{"formula": "ZrRhAl5", "sg": "P4/mmm", "xc": "SOGGA", "unit-cell volume (Z = 1) [Å³]": 116.3}